compound, symmetry, case, functional, remark, result, experiment
chromium nitride (Cr₂N), P2₁/c, -, DFT (r2SCAN), -, DOS at the Fermi level 0.16 per eV per atom, -
NaBa₄Ga₂B₈O₁₈Br₃, P4₂nm, -, DFT (r2SCAN), -, crystallographic density Dx 4.25 g/cc, -
potassium thallium indium iodide (K₃Tl₂InI₆), C2/m, -, r2SCAN+rVV10, -, average volume per atom 42.6 A^3/atom, -
potassium europium tantalum oxide (K₂EuTa₅O₁₅), Pbam, -, DFT (r2SCAN), -, electron density-of-states effective mass 12 m_0; NC (300 K) 1e+21 per cm³; separation between the lowest conduction band and the next one of the same spin 0.00 eV; opposite-spin CB edge relative to the overall CB minimum 2.58 eV; effective hole mass 4.5 m_0; hole DOS mass mdh 4.6 m_0, -
chromium fluoride (CrF₄), I4₁md, -, r2SCAN+U, -, electron band mass 10.00 m_0, -
potassium lead molybdenum fluoride (KPb₂MoF₈), P2/m, -, hybrid DFT (HSE06), -, calculated band-gap energy 3.50 eV, -
strontium lanthanum aluminum oxide (SrLaAlO₄), C2/m, (100) surface plane, DFT (r2SCAN), -, γ_surf 0.84 J/m^2, -
tantalum iron silicide (TaFeSi), Pnma, -, DFT (LDA), -, heat of formation -0.68 eV/atom, -
cassiterite (SnO₂), -, "biaxial ε∥ = -1%, (110) plane", DFT (PBEsol), -, lowest zone-center optical phonon frequency (negative if imaginary) 87.86 cm^-1; directionally averaged lattice thermal conductivity κL at 300 K 39.12 W/(m·K); phonon thermal conductivity κph in the plane normal to c at 300 K 32.68 W/(m·K); c-axis κ_lat at 300 K 51.98 W/(m·K); orientation-averaged phonon thermal conductivity at 300 K for isotopically pure material 41.26 W/(m·K), "unstrained SnO2 (P42/mnm): thermal conductivity = 30.3 W/(m K) (ceramic, 311 K, 98% SnO2, bulk density 6.62 g/cm3); unstrained SnO2 (rutile, P42/mnm): thermal conductivity = 55 W/(m K) (in the basal plane); unstrained SnO2 (tetragonal, P42/mnm): thermal conductivity = 51.4 W/(m K) (single crystal, along c, 298 K, laser flash)"
trigonal GdH₃, -, "(101̄1) surface plane, terminated by 2 H, with H and Gd beneath", DFT (r2SCAN), -, μ_loc (topmost Gd atoms) 6.82 Bohr magnetons, -
orthorhombic BaNb₂O₆(021) deposited on cubic Si(100), -, -, r2SCAN+rVV10 with HSE06 band edges, -, valence-band edge of BaNb₂O₆ above that of Si -3.43 eV; conduction-band edge of BaNb₂O₆ above that of Si -0.21 eV, -
α-Cr, -, -, BEEF-vdW, -, DOS near EF (about ±0.4 eV) 0.823 states/eV per atom, -
α-Ce₂S₃, Pnma, 300 K, DFT (r2SCAN), -, "phonon thermal conductivity (κph) 2.4 W/(m·K); κ_lat without phonon-isotope scattering 2.4 W/(m·K); lattice thermal conductivity of a polycrystal with 100 nm grains 1.8 W/(m·K); phonon thermal diffusivity Dph 1.5 mm²/s; ρc_v 1.60 MJ/(m³ K); anharmonic linewidth/frequency (heat-capacity-weighted, %) 2.0", "Ce2S3 (cubic, I-43d): thermal conductivity = 3.88 W/(m K)"
FeSnF4, P-1, -, r2SCAN+U, -, tin electric field gradient (Vzz) -18.9 ×10²¹ V/m²; η of the EFG at Sn 0.28, -
smirnite (Bi₂O₂(TeO₃)), -, "missing O atom (v_O), 4a site at x = 0, y = 0, z = 0.27, growth conditions giving the lowest defect formation energy", r2SCAN+rVV10 with HSE06 band edges, further charges may be stable, formation energy for EF in the middle of the band gap 0.13 eV, -
HfVP, Pnma, -, DFT (r2SCAN), -, reflectance at 450 nm 49 %; reflectance at 550 nm 52 %; reflectance at 633 nm 52 %; reflectance at 650 nm 52 %, -